- GeMg₄O₈Si in No. 156: r²SCAN cell volume 149.9 Å³, number of formula units Z 1
- In₄N₃P in No. 215: GGA-PBEsol cell volume 140.8 Å³, number of atoms in the cell 8
- niobium selenide NbSe₅ in No. 63: r2SCAN+D4 cell volume (24 atoms) 604.8 Å³
- BaSrTe2 in P4/mmm: LDA cell volume 152.4 Å³, number of atoms in the cell 4
- ScMo5 in Cmmm: MACE-MPA-0 (machine-learned potential) cell volume 196.1 Å³, number of formula units Z 2
- strontium magnesium gold silicide SrMgAu₂Si in No. 119: r²SCAN cell volume 216.4 Å³, number of atoms in the cell 10
- NaBiMoReO8 in I-4: r2SCAN+U cell volume (24 atoms) 321.6 Å³, volume per atom 13.40 Å³
- jacobsite (Mn ferrite): PBEsol, at 300 K with vibrations, on the crystal relaxed again in that cell volume (Z = 8) 578.5 Å³
- yttrium indium oxide Y₆In₂O in No. 225: GGA-PBEsol cell volume 873.3 Å³, number of formula units Z 4
- nickel platinum fluoride Ni₂PtF₈ in No. 12: r2SCAN+U cell volume 259.2 Å³, number of formula units Z 2
- KNiRuO4 in P-1: PBE+U cell volume 203.6 Å³, number of formula units Z 2, volume per atom 14.54 Å³
- ordered K₀.₇₅Li₀.₂₅MgTeCl in No. 215: r2SCAN+rVV10 cell volume (16 atoms) 490.6 Å³, volume per atom 30.66 Å³
- V₄Pt intermetallic in No. 166: MS1 cell volume (hexagonal axes) 201.5 Å³, number of atoms in the cell 15
- KBa2WO5(OH) in P1: r²SCAN cell volume 170.4 Å³, number of atoms in the cell 11
- SrAg3Ga in I4mm: GGA-PBEsol cell volume (10 atoms) 219.8 Å³
- strontium aluminum germanide Sr₂AlGe₃ in No. 62: r²SCAN cell volume 615.8 Å³, number of atoms in the cell 24